{"formula": "Cu2Al", "sg": "Cmcm, #63", "xc": "r2SCAN", "energy above the convex hull [meV per atom]": 8, "E_coh per atom [eV per atom]": 4.02, "electronic density of states at the Fermi level N(E_F) [per eV per atom]": 0.26, "band-structure Sommerfeld coefficient γ_band [mJ/(mol K²)]": 1.86, "mass density [g/cm^3]": 6.93}